MnFeSi2 (P21), double counting: fixed, bands: r2scan, kelvin: 600 by r²SCAN+DMFT at 600 K with a fixed double counting, paramagnetic, with an assumed rate for phonons (remark: with mostly assumed scattering) => resistivity at 600 K by DMFT 204 μΩ cm